compound  space group  theory  remark  total magnetic moment per formula unit [μB]
InPS4  I-4, no. 82  HSE  -  0.00
HoTaB4  P6/mmm, no. 191  r²SCAN  4f moments left out  0.00
PtPdNi4  F-43m, no. 216  PBEsol+SOC  doubtful  2.90
CrRu6Ir2  C2/m, no. 12  r²SCAN  -  0.00
CoNi  R-3m, no. 166  r²SCAN  -  2.51
VWC2  P-6m2, no. 187  r²SCAN  -  0.00
CrFeIr2  I-4m2, no. 119  r²SCAN  another spin order may be lower  4.85
MgMn6Sn6  P6/mmm  WC  other calculations of this phase find no net moment  15.50
AcWN3  Pca21  HSE  -  0.00
MnTe2  Pa-3  GGA-PBE  other calculations of this phase find no net moment  1.11
Pd2Cd3  C2/m, no. 12  r2SCAN+rVV10  -  0.00
Ba3MgO4  Pmc2_1, no. 26  r²SCAN  -  0.00